First-principles data

When SmBN₂ (R-3c, rhombohedral) is calculated with DFT-r2SCAN (remark: 4f levels left out), the calculated VBM–CBM gap is 2.70 eV. We ran DFT-r2SCAN on Sc₂Zr₄Ge₃C₃ (C2/c, monoclinic) and found that its maximum ρλ over the transport axes is 72.2 ×10⁻¹⁶ Ω m².